1. Hf₂CrIr (No. 123): r2SCAN meta-GGA polycrystalline longitudinal elastic wave velocity v_l 4.274 km/s, isotropic aggregate V_S 2.184 km/s, Θ_D (elastic) 283.2 K
2. BaSr₂Zn₃O₆ (No. 5): HISS polycrystalline longitudinal elastic wave velocity v_l 5.323 km/s, isotropic aggregate V_S 2.635 km/s, Θ_D (elastic) 352.9 K
3. cubic perovskite BaSnO₃, at p = 2 GPa: r2SCAN meta-GGA polycrystalline longitudinal elastic wave velocity v_l 6.552 km/s, isotropic aggregate V_S 3.838 km/s, Θ_D (elastic) 526.0 K [observed: BaSnO3 (Pm-3m): Debye temperature 497 K (single crystal, calorimetric, flux-grown, undoped); BaSnO3 (cubic, Pm-3m): transverse speed of sound 3333 m/s (single crystal, 298 K, flux-grown); BaSnO3 (cubic, Pm-3m) at ambient pressure: longitudinal speed of sound 6373 m/s (ceramic, about 95% dense, ultrasonic pulse-echo)]
4. SrB₆ (No. 221): optB88-vdW polycrystalline longitudinal elastic wave velocity v_l 9.304 km/s, isotropic aggregate V_S 5.712 km/s, Θ_D (elastic) 856.5 K [observed: Debye temperature 889 K]
5. AgInSeS (No. 6): DFT (PBEsol) polycrystalline longitudinal elastic wave velocity v_l 3.639 km/s, isotropic aggregate V_S 1.556 km/s, Θ_D (elastic) 177.3 K